Simulation summary

CrRhBr₆ (C2, monoclinic), at 600 K by r²SCAN+U+rVV10 → wavenumber below which modes carry 50% of the heat in a polycrystal with 100 nm grains 44 1/cm, wavenumber below which modes carry 90% of the heat in a polycrystal with 100 nm grains 110 1/cm
AgCuC₂ (C2/m, monoclinic) by r2SCAN meta-GGA → min. optical phonon freq. at Γ (imag. as negative) 111.2 1/cm